DFT results

r²SCAN+U+rVV10 predicts that Fr$_2$VI$_6$ in R$\bar{3}$m has an unsigned on-site spin magnetic moment (V, w/ SOC) of 1.98 μB and a total spin magnetization with SOC of 1.95 μB per formula unit.

r²SCAN+U predicts that Y$_3$TiO$_6$ in Cmmm has a largest site-resolved magnetic moment of 0.63 μB, a saturation magnetic polarisation J$_s$ of 0.00 T and an energetic preference for ferromagnetism over the lowest-lying alternative ordering of -66 meV per magnetic atom.

SevenNet-l3i5 (machine-learned potential) gives Cu$_2$ZnGa$_2$S$_5$ in Cm ((010)-plane biaxial strain: +2.4%) an atomic volume of 20 Å3/atom.

PBEsol gives CaLaGaSn in Amm2 a polycrystalline transverse sound velocity of 2.342 km s⁻¹ and an elastic-constant Debye temperature T$_D$ of 254.1 K.

r²SCAN+rVV10 predicts that tetragonal ZnSnAs$_2$ (100) grown on cubic InP (100), lattice match 2 has an interfacial work of separation of 1.98 J/m2, a shortest film–substrate distance of 2.36 angstrom and a potential step due to the interface dipole of -0.196 eV.

PBEsol gives Co$_4$GeSi in Pbam a modulus of elasticity in shear of 90 GPa and a Young's modulus of elasticity of 239 GPa.

r2SCAN predicts that amorphous Si64Zr20Ge16 oxide (remark: a learned potential made the glass) has a static dielectric constant ε$_0$ of 6.296.

r2SCAN predicts that Zn$_3$AsI$_2$Cl in Pm has a bandgap (r2SCAN, SOC not included) of 1.59 eV.

r2SCAN gives Co$_8$Ge in I4/mmm a crystallographic density D$_x$ of 9.007 g/cm^3, a mean nearest-neighbour distance of 2.441 angstrom, a unit cell dimension a of 7.514 angstrom, a unit-cell parameter c of 3.554 angstrom and an average nearest-neighbor distance at the 12-coordinate Co site of 2.503 angstrom.

r²SCAN with HSE06 band edges predicts that copper-site nickel (Ni$_{Cu}$) in LaBiCu$_2$O$_2$Se$_2$ in P4mm has a zero-phonon energy for hole capture at a centre of charge 0 of 0.84 eV, a reorganization energy for hole capture by the q = 0 defect of 0.26 eV, a mean energy of the phonons coupled to hole capture by a centre of charge 0 of 18 meV, a HR factor S, lower limit (h⁺ capture, charge state 0) of 14.2, a classical nonradiative hole-trapping barrier (defect charge 0 before capture) of 0.33 eV and a PL peak position for radiative hole capture by the 0 charge state of 0.58 eV.

r2SCAN gives TiPd$_7$ in I4/mmm a Pd–Pd nearest-neighbor distance of 2.71 angstrom and a shortest Ti–Pd bond length of 2.71 angstrom.

r2SCAN gives Pr$_2$(C$_2$O$_4$)(HPO$_3$)$_2$·4H$_2$O in P$\bar{1}$ a mean phonon frequency ⟨ω⟩ for Pr atoms of 144 cm^-1, a mean phonon frequency ⟨ω⟩ for H atoms of 1629 cm^-1, a mean phonon frequency ⟨ω⟩ for C atoms of 969 cm^-1, a mean phonon frequency ⟨ω⟩ for P atoms of 582 cm^-1 and a mean phonon frequency ⟨ω⟩ for O atoms of 447 cm^-1.

r2SCAN gives Sc$_2$CHF in P3m1 an effective mass of conduction electrons within the a–b plane of 0.70 m₀ and an electron m* (∥ c) of 12 m₀.

r²SCAN+rVV10 predicts that Sr$_2$Pd$_2$Bi in Immm has a Fermi-level density of states g(E$_F$) in the presence of SOC of 0.45 per eV per atom.

PBEsol gives ZrNb$_3$C$_2$N$_2$ in P3m1 (fixed TaNb$_3$C$_2$N$_2$ cell) a calculated band gap E$_g$ of 0.0 eV.

r2SCAN gives CuAl$_2$S$_4$ in I$\bar{4}$2m a Bader volume averaged over Cu sites of 13.4 Å^3, a Bader volume averaged over Al sites of 5.2 Å^3 and a Bader volume averaged over S sites of 29.5 Å^3.